{"compound": "H₆Sr₂Zn", "space_group": "P3̄m1, no. 164", "method": "r2SCAN", "unsigned quadrupole coupling constant (QCC) of Zn [MHz]": 4.05, "Zn NQR frequency ν_NQR (highest line) [MHz]": 1.22, "zz component of the H electric-field-gradient tensor in its principal axis system [×10²¹ V/m²]": 0.27, "hydrogen electric field gradient (EFG) asymmetry parameter": 0.43, "unsigned quadrupole coupling constant (QCC) of H [MHz]": 0.018, "H NQR frequency ν_NQR (highest line) [MHz]": 0.016}
{"compound": "non-crystalline Al₀.₆Si₀.₂₁Ge₀.₁Y₀.₀₉O₁.₆₅₅", "method": "r²SCAN with HSE06's shift", "remark": "a learned potential made the glass", "calculated optical band gap E_g from the Tauc plot [eV]": 5.440, "refractive index at 633 nm": 1.679}
{"compound": "Ge₂HfNa₂O₇", "space_group": "P1̄, no. 2", "method": "r2SCAN", "electron effective mass [m0]": 0.46}
{"compound": "SSe₂", "space_group": "P1, no. 1", "method": "r²SCAN+rVV10", "electron effective mass at 12° from the a axis [m0]": 0.23, "electron effective mass in a direction tilted 11 degrees from the c axis [m0]": 0.46, "electron effective mass m* along a direction tilted 2° from the reciprocal axis b* [m0]": 2.3}
{"compound": "C18H14Te", "space_group": "C2/c", "method": "r²SCAN+rVV10 shifted to the HSE06 gap", "refractive index at 39° from [001] at a wavelength of 589 nm": 1.87, "n (E ∥ b, λ = 589 nm)": 2.04, "n(589 nm) at 49° from the a axis": 2.11}
{"compound": "I₆Mn₂Pb", "space_group": "C2/m, no. 12", "system": "2D sheet, thickness of 2 layers", "method": "SevenNet-l3i5+D3(BJ) (machine-learned potential)", "energy of cleavage [J m⁻²]": 0.2}
{"compound": "ordered inverse spinel dizinc titanate", "system": "chlorine at the oxygen position, 8d site (0.02, 0.26, 0.25)", "method": "r²SCAN with HSE06 band edges", "remark": "further charges may be stable", "number of unpaired spins in charge state +1": 0.00, "number of unpaired spins in charge state 0": 1}
{"compound": "potassium chromite", "space_group": "R3̄m, no. 166", "system": "(101̄4) surface plane, top layer O, then KCr, from the bulk band edges", "method": "HSE06", "surface EA [eV]": -0.7}
{"compound": "Mg5CrRh6", "space_group": "Immm", "method": "r2SCAN", "d(log moment)/d(log volume)": 1.04, "modulus of hydrostatic compression [GPa]": 137}
{"compound": "BiPd₂Y₅", "space_group": "I4/mcm, no. 140", "method": "r2SCAN", "formation energy from the elements [eV per atom]": -0.8}
{"compound": "Ga₂Ni₇Sc₃", "space_group": "R3̄m, no. 166", "method": "r2SCAN", "plasma frequency ω_p [eV]": 3.30, "root mean square (RMS) electron velocity on the Fermi surface [×10⁵ m/s]": 2.82, "ρ_0λ product [×10⁻¹⁶ Ω m²]": 13.7, "lowest free-carrier plasma energy [eV]": 2.59, "ω_p,max [eV]": 4.40, "resistivity × MFP along the best axis [×10⁻¹⁶ Ω m²]": 8.18}
{"compound": "C₅H₁₅NO₆P₂", "space_group": "P1̄, no. 2", "method": "r²SCAN+rVV10", "zz component of the N electric-field-gradient tensor in its principal axis system [×10²¹ V/m²]": -4.06, "nitrogen electric field gradient (EFG) asymmetry parameter": 0.41, "unsigned quadrupole coupling constant (QCC) of N [MHz]": 2.01, "N NQR frequency ν_NQR (highest line) [MHz]": 1.71}
{"compound": "Cr₂HfMgS₆", "space_group": "R3, no. 146", "method": "r2SCAN", "elastic constant C11 [GPa]": 149, "elastic constant C12 [GPa]": 61.1, "elastic constant C13 [GPa]": 63.9, "elastic constant C33 [GPa]": 141, "elastic constant C44 [GPa]": 53.6, "elastic constant C14 [GPa]": -8.5}
{"compound": "BaNi₂S₄", "space_group": "P2₁/m, no. 11", "system": "at 600 kelvin", "method": "r2SCAN", "50% thermal conductivity accumulation frequency [cm^-1]": 48, "90% thermal conductivity accumulation frequency [cm^-1]": 169}
{"compound": "Fe3Mo5O12", "space_group": "P1", "method": "r²SCAN+U", "volume [A^3/atom]": 11}
{"compound": "CaLa₂MnO₆", "space_group": "R3̄, no. 148", "method": "r²SCAN+U", "zz component of the Ca electric-field-gradient tensor in its principal axis system [×10²¹ V/m²]": 2.65, "calcium electric field gradient (EFG) asymmetry parameter": 0.00, "unsigned quadrupole coupling constant (QCC) of Ca [MHz]": 2.61, "Ca NQR frequency ν_NQR (highest line) [MHz]": 0.559, "zz component of the La electric-field-gradient tensor in its principal axis system [×10²¹ V/m²]": 13.9, "lanthanum electric field gradient (EFG) asymmetry parameter": 0.00}
{"compound": "Al₃HfIr₂NiTi₂", "space_group": "Amm2, no. 38", "method": "r2SCAN", "elastic constant C11 [GPa]": 264, "elastic constant C12 [GPa]": 123, "elastic constant C13 [GPa]": 121, "elastic constant C22 [GPa]": 309, "elastic constant C23 [GPa]": 133, "elastic constant C33 [GPa]": 300}
{"compound": "Al₅Fe₄Zn", "space_group": "Pmmm, no. 47", "method": "r2SCAN", "volume [A^3/atom]": 13}
{"compound": "F₁₂MoRb₂V₃", "space_group": "R3̄m, no. 166", "method": "HSE06", "calculated band gap [eV]": 0.0}
{"compound": "Rh₃Zn₂", "space_group": "R3̄m, no. 166", "method": "r2SCAN", "formation energy from the elements [eV per atom]": -0.1}
{"compound": "stannic selenite", "space_group": "P2₁/c, no. 14", "method": "r2SCAN", "remark": "without LO-TO splitting", "highest phonon wavenumber at q = 0 (without LO–TO splitting) [cm^-1]": 888}
{"compound": "Cu2GaAlTe4", "space_group": "I-4", "system": "at 300 K", "method": "r²SCAN+rVV10", "median phonon mean free path for heat conduction [nm]": 270, "median group speed of heat-conducting phonon modes [km/s]": 2.1, "median relaxation time of heat-carrying phonons [ps]": 110}
{"compound": "Mn₂O₆Pd", "space_group": "C2/m, no. 12", "method": "r²SCAN+U+rVV10", "u_rms(O) along a at 298 K [Å]": 0.081, "root mean square displacement (RMSD) of O along the crystallographic b axis at 298 K [Å]": 0.069, "u_rms of O along c at 298 K [Å]": 0.084}
{"compound": "Ga₂Ir₄NiZn", "space_group": "P4/mmm, no. 123", "method": "r2SCAN", "d(log moment)/d(log volume)": 0.78, "modulus of hydrostatic compression [GPa]": 253}